Computed values

Compound	Space group	Theory	Remark	Result
ordered Ge₀.₂₅Sn₀.₇₅O₂	Pmmm, no. 47	rigid-ion Morse (force field)	-	unit-cell volume 135.8 Å³; number of atoms in the cell 12; volume per atom 11.32 Å³
C4 Nb1 V3	Pmm2, no. 25	vdW-DF-C09	-	unit cell volume 95.20 Å³; number of formula units Z 1; volume per atom 11.90 Å³
Cu3 Pd4 Sn2	C2/m, no. 12	HSE06	-	cell volume V (Z = 2) 272.2 Å³; volume per atom 15.12 Å³
Hf1 Te1	P6̄m2, no. 187	LDA	-	cell volume 44.14 Å³; number of formula units Z 1
Ca2FeN2	C2/m	SOGGA	not the ground state	volume of the unit cell (Z = 4) 294.4 Å³
Ga5 Pd1	I4/mcm, no. 140	r²SCAN	-	cell volume (Z = 4) 410.4 Å³; volume per atom 17.10 Å³
SnSi6C7	R3m	PET-OMat-S (machine-learned potential)	-	cell volume (hexagonal axes) 473.4 Å³; number of formula units Z 3; volume per atom 11.27 Å³
Ag2 Au3 Zn1	P4/mmm, no. 123	HISS+SOC	-	unit cell volume 100.8 Å³; number of formula units Z 1
Cu3Au-type VIr₃	-	r²SCAN	-	volume of the unit cell 55.28 Å³; number of formula units Z 1
Al1 O7 Sc1 Zn4	P6₃/mmc, no. 194	r²SCAN	-	cell volume V (26 atoms) 294.5 Å³; volume per atom 11.33 Å³
Rh1 Ru3	P6₃/mmc, no. 194	r2SCAN+SOC	-	volume of the conventional unit cell (8 atoms) 108.3 Å³; volume per atom 13.53 Å³
CaSiF6	R-3m	r2SCAN0	-	cell volume V (hexagonal axes, 24 atoms) 253.2 Å³